Compound; Symmetry; Functional; Result
monoclinic NbS2Cl2; C2/m, no. 12; r2SCAN+rVV10; unit cell volume (Z = 4) 433.0 Å³
rhombohedral GaSc3O6; R3, no. 146; GGA-PBE; "cell volume V (hexagonal axes) 342.5 Å³; number of formula units Z 3"
tetragonal MnZn2MgO4; I-42m, no. 121; r2SCAN+U; cell volume V (Z = 2) 195.0 Å³
monoclinic ScAlO3 (scandium orthoaluminate); C2/m, no. 12; r²SCAN; "unit-cell volume 224.6 Å³; number of formula units Z 4"
Mo4CoGaS8; F-43m; PET-OMat-S (machine-learned potential); unit cell volume (56 atoms) 975.5 Å³
Ta; Im-3m; r²SCAN; cell volume V (2 atoms) 36.30 Å³
monoclinic Y3LaSb2Se2; Pm, no. 6; vdW-DF-cx; volume of the unit cell (Z = 1) 219.1 Å³
orthorhombic HfSrBaS4; Cmmm, no. 65; r²SCAN; "cell volume 748.9 Å³; number of atoms in the cell 28"
triclinic W2NbTaSi8; P-1, no. 2; r²SCAN; "unit cell volume 167.6 Å³; number of formula units Z 1; volume per atom 13.97 Å³"
orthorhombic Li5N; Immm, no. 71; r²SCAN; "conventional cell volume 169.8 Å³; number of atoms in the cell 12"
tetragonal Ag8Au; I4/mmm, no. 139; r²SCAN; unit cell volume (Z = 2) 312.0 Å³
monoclinic Sn4TeS3; Pm, no. 6; r2SCAN+rVV10; "unit-cell volume 214.9 Å³; number of formula units Z 1; volume per atom 26.86 Å³"
HfZrON2; I4mm; r²SCAN; "unit cell volume 175.4 Å³; number of atoms in the cell 10"
monoclinic Mo2NbMg; P2/m, no. 10; PET-MAD-S 1.6 (machine-learned potential); cell volume V (4 atoms) 67.00 Å³
tetragonal SnSi7; P-4m2, no. 115; GGA-PBEsol; "unit cell volume (8 atoms) 172.6 Å³; volume per atom 21.58 Å³"
monoclinic C24H16; P21, no. 4; rVV10; "conventional cell volume 727.1 Å³; number of atoms in the cell 80"